Computed values

Compound & Space group & Theory & Mean interband ε″ (800–2500 nm) \\
\hline
Rh2SnAs & Pmn21 & r²SCAN & 19 \\